DFT results

Ba2SeS [R3m] was studied in r2SCAN+rVV10, where its first-neighbor distance r(Ba–S) equals 3.19 angstrom and its first-neighbor distance r(Ba–Se) equals 3.29 angstrom. tetragonal Sr₂IrCu₃Ga₄ [P4̄m2] was studied in DFT-r2SCAN, where its heat of formation equals -0.39 eV per atom. cubic CaAu₄As [F4̄3m] was studied in DFT-r2SCAN, where its volume-specific absorption cross-section σ_abs/V of a small sphere in H₂O (400–700 nm) equals 10 μm²/μm³ and its volume-specific absorption cross-section σ_abs/V of a small sphere in H₂O (700–1350 nm) equals 5.2 μm²/μm³. Within DFT-r2SCAN, Ti5AlSb2 [I4/mcm] is found to have a G-modulus of 72 GPa and an elastic modulus of 182 GPa. hexagonal Sr₉O₇ [P6̄m2] (spin-orbit: if heavy) was studied in DFT-r2SCAN, where its electron-phonon resistivity at 300 K along the direction of highest conductivity equals 45.47 μΩ-cm, its ratio of the resistivity along the least conductive direction to that along the most conductive equals 51.38, its phonon-limited resistivity at 77 K from the Ziman formula (r2SCAN, including any spin-orbit correction) equals 10.02 μΩ-cm, its (1/ρ)(dρ/dT) of the phonon-limited resistivity at 300 K in r2SCAN with any SOC correction equals 0.375 % per K, its electron transport relaxation time τ_tr at 300 K (Drude model, r2SCAN, incl. any SOC correction) equals 31.6 fs and its ħω_p (r2SCAN, incl. any SOC correction) equals 1.51 eV. trigonal ZrTi₂Ni₃Si₃ [P3m1] (+3% biaxial strain in the (0001) plane) was studied in DFT-r2SCAN (remark: doubtful), where its static dielectric constant κ equals 26.6. tetragonal Mg₃Ni₄Al [P4/mmm] was studied in DFT-r2SCAN, where its average Bader charge of Mg equals 1.56 e, its average Bader charge of Ni equals -1.63 e and its average Bader charge of Al equals 1.85 e. Within HSE06, as a correction to r2SCAN+rVV10, the (0001) surface of NaLaTe2 [R-3m] (remark: about 1.2 eV more on a face of like energy) is found to have a surface ionisation potential at the HSE06 level of 4.05 eV and a surface EA (HSE06) of 2.04 eV. Mg2VBr6 [P-31m] was studied in r2SCAN+U+rVV10 shifted to the HSE06 gap, where its refractive index for 589 nm light polarised normal to the c axis equals 1.90 and its refractive index for 589 nm light polarised parallel to the c-axis equals 1.86. Rb4SnO3 [Pbca] was studied in DFT-HSE06, where its calculated bandgap equals 2.98 eV. Within DFT-r2SCAN, rhombohedral ScAlCO [R3̄m] is found to have a first-neighbor distance r(Al–O) of 1.84 angstrom, a first-neighbor distance r(Al–C) of 2.02 angstrom, a first-neighbor distance r(Sc–O) of 2.13 angstrom and a first-neighbor distance r(Sc–C) of 2.39 angstrom. rhombohedral Mn(OH)F [R3m] was studied in r2SCAN+U+rVV10, where its calculated bandgap equals 2.81 eV. When CoPd3 (phase not stated) is measured, the saturation moment per atom is 0.85 μB (extrapolated to 0 K and infinite field, magnetic induction). Within WC, L12 CoPd₃ is found to have a magnetization M of 0.79 Bohr magnetons per atom. Within DFT-r2SCAN, the (011) surface of Mg4NiMn3O8 [C222] is found to have a surface energy of 0.93 J m-2. Within DFT-r2SCAN, tetragonal Ca₂NiRhGe₂ [P4̄m2] is found to have a number of 4p electrons per germanium atom in filled states of 3.5 and a centroid of the occupied Ge 4p PDOS (E_F = 0) of -2.98 eV. Hole transport in trigonal InGeO₃ [P3̄1m] was studied in HSE06 with spin–orbit coupling, where its Seebeck coefficient at 900 K and a carrier concentration of 1e+18 cm⁻³ equals 728 μV/K, its Seebeck coefficient at 900 K and a carrier concentration of 1e+19 cm⁻³ equals 530 μV/K, its Seebeck coefficient at 900 K and a carrier concentration of 1e+20 cm⁻³ equals 334 μV/K and its Seebeck coefficient at 900 K and a carrier concentration of 1e+21 cm⁻³ equals 155 μV/K.